| Formula | Symmetry | Theory | Remark | Result |
|---|---|---|---|---|
| Fe3Co3Ga2 | Pmmm | r²SCAN | - | plasma frequency 4.82 eV; rms band velocity at the Fermi level 5.41 ×10⁵ m/s; ρ_0λ product 13.7 ×10⁻¹⁶ Ω m²; ω_p,min 4.50 eV; ω_p,max 5.02 eV; ρλ along the most favorable axis 12.6 ×10⁻¹⁶ Ω m² |
| Ge3Ni2Sr3 | No. 63 | r²SCAN | - | V_zz(Ni) -1.15 ×10²¹ V/m²; EFG asymmetry parameter η at the Ni site 0.03; magnitude of e²qQ/h at the Ni site 4.51 MHz; maximum nickel nuclear quadrupole resonance (NQR) frequency 2.26 MHz |
| Yb(CH3ON)2(HCO2)3 | No. 5 | r²SCAN | - | minimum N–H interatomic distance 1.01 angstrom; minimum H–C interatomic distance 1.09 angstrom; minimum C–O interatomic distance 1.25 angstrom; minimum Yb–O interatomic distance 2.27 angstrom |
| Ba3NbO6 | P1 | r²SCAN | - | energy above hull (E_hull) 93 meV per atom; E_coh per atom 5.82 eV atom⁻¹; mass density 5.70 g cm⁻³ |
| Mo3Nb gate on a-HfO2 | - | r²SCAN | a learned potential made the glass | separated-electrode WF 3.89 eV; work of separation with slabs frozen at the interface geometry 2.82 J/m² |
| AgLaPd2 | No. 166 | r²SCAN | - | reflectance at 450 nm 46 %; reflectance at 550 nm 47 %; reflectance at 633 nm 48 %; reflectance at 650 nm 49 % |
| C2NbSiTi3 | No. 63 | HSE06 | - | formation energy per atom -0.91 eV atom⁻¹ |
| Cr3Mn2NaS8 | No. 160 | r2SCAN shifted to the HSE06 gap | - | n(E ⊥ c) at 589 nm 3.22; index of refraction for c-polarized light (589 nm) 3.10 |